First-principles data

DFT-PBE run on MgSn2O3 [P3m1] finished: unit cell volume (Z = 1) = 105.9 Å³
r²SCAN+rVV10 run on monoclinic Au2 N1 O5 [C2/m, #12] finished: unit cell volume (Z = 4) = 496.3 Å³